DFT results

Formula & Space group & Functional & Result \\
\hline
hexagonal scandium oxysulfide & P6$_{3}$/mmc, hexagonal & PBEsol, with HSE06's band energies & acoustic phonon contribution to electron resistivity (to the nearest 5%) 0.00 %; electron momentum scattering time 32 fs; μ$_{e}$ (best axis, full e–ph matrix elements) 83 cm² V⁻¹ s⁻¹; thermopower magnitude at an electron density of 10¹⁸ cm⁻³ from the same model 460 μV K⁻¹; m*$_{DOS}$ (electrons, HSE06 bands) 1.21 m₀; relative contribution of acoustic modes to the resistivity of holes, to the nearest 5% 5 % \\
chalcopyrite N$_{2}$NaP & - & PBEsol, with HSE06's band energies & acoustic phonon contribution to electron resistivity (to the nearest 5%) 20 %; electron momentum scattering time 22 fs; μ$_{e}$ (best axis, full e–ph matrix elements) 46 cm² V⁻¹ s⁻¹; thermopower magnitude at an electron density of 10¹⁸ cm⁻³ from the same model 440 μV K⁻¹; m*$_{DOS}$ (electrons, HSE06 bands) 0.88 m₀; electron mobility perpendicular to the c axis in a tetragonal, trigonal or hexagonal crystal 45 cm² V⁻¹ s⁻¹ \\